Computed values

Task: estimate the r²SCAN result for La2HfZrO7 (space group Cm).
Answer: shortest distance from Hf to its first shell of neighbours 1.967 Å and longest distance from Hf to its first shell of neighbours 2.018 Å